[r2SCAN meta-GGA] BaRh(PO4)2 [C2/m], at 600 K: ω at 50% κph accumulation (100 nm grains) = 128 cm⁻¹, ω at 90% κph accumulation (100 nm grains) = 442 cm⁻¹